Computed values

PBEsol+DMFT at 600 K with a fixed double counting predicts that Al6CrFeHf3Zr [R3m] has a magnetic-ion contribution to the states at the poorer edge of the DMFT gap (0 if there is no gap or a wide band sets it) of 0.00 %.
r2SCAN+U predicts that CaFe4O16P4 [P1] has a Weiss temperature of -63 K.